{"formula": "hexagonal SnZr2", "sg": "P63/mmc", "xc": "r²SCAN", "mean density of states in a window of roughly ±0.2 eV centred on EF [states/eV per atom]": 0.345}
{"formula": "Mn2Au10AlIn", "sg": "I4/mmm", "case": "no spin", "xc": "PBEsol", "a-axis length [angstrom]": 5.593, "unit cell dimension c [angstrom]": 15.77, "mass per unit volume [g/cm^3]": 14.95, "average nearest-neighbor distance [angstrom]": 2.749}
{"formula": "orthorhombic C2Hf3N2Ta", "sg": "Cmmm", "xc": "PBEsol", "V/N [A^3/atom]": 11.5}
{"formula": "At", "sg": "Cmce", "case": "sheet, 2 layers", "xc": "HSE06+D3", "calculated energy gap [eV]": 1.41}
{"formula": "trigonal Br6LaSnTl", "sg": "P-31c", "xc": "r²SCAN+rVV10", "remark": "has imaginary modes", "phonon ω_min (imaginary modes negative) [cm^-1]": -15, "maximum phonon frequency [cm^-1]": 187}
{"formula": "tetragonal BiCrO6Ti", "sg": "P42nm", "case": "at 300 K", "xc": "r²SCAN+U", "phonon thermal conductivity (κph) [W m-1 K-1]": 9.8, "isotope-pure lattice thermal conductivity (LTC) [W m-1 K-1]": 9.9, "lattice thermal conductivity at a grain size of 100 nm [W m-1 K-1]": 5.8, "thermal diffusivity α (lattice only) [mm²/s]": 3.6, "volumetric specific heat at constant volume [MJ/(m³ K)]": 2.76, "heat-capacity-weighted anharmonic phonon linewidth as a percentage of frequency": 1.6}
{"formula": "orthorhombic CuLuPbSe3", "sg": "Cmcm", "xc": "r²SCAN shifted to the HSE06 gap", "calculated excess of the optical onset over the energy gap [eV]": 0.35, "optical absorption edge at 10 μm⁻¹ (direct transitions only) [eV]": 2.71, "direct-transition absorption coefficient α(589 nm) [per μm]": 0.00, "ideal solar conversion efficiency of a 0.5 micron thick PV cell without phonon-assisted absorption [%]": 14.7}
{"formula": "ZrMoO5", "sg": "C2/c", "case": "(100) surface, ending in O over O and ZrMoO, from the bulk band edges", "xc": "r²SCAN", "CBM depth below vacuum [eV]": 4.71}